Computed values

crystal; space group; case; functional; remark; moment within spheres of topmost atoms (Eu) [μB]
EuDyCuS₃ (001); #62; terminated by a half-occupied layer of Eu over S; r2SCAN meta-GGA; 4f moments left out; 6.83